Formula, Space group, Functional, Result
orthorhombic Cs₂SnO₂S, "Cmcm, orthorhombic", PBE, E_form -1.4 eV atom⁻¹
tetragonal URh₂B₂C, "I4/mmm, tetragonal", r²SCAN, mean atomic volume 12 A^3/atom
hexagonal HfOS (hafnium oxysulfide), "P6₃mc, hexagonal", r2SCAN+rVV10, E_form -2.6 eV atom⁻¹
orthorhombic ScTaO₄ (scandium orthotantalate), "Cmc2₁, orthorhombic", PBE, a 3.751 Å; unit cell dimension b 15.89 Å; cell length c 5.258 Å; density 6.143 g/cc; mean distance to the closest neighbouring atom 1.969 Å; shortest O nearest-neighbour distance 1.849 Å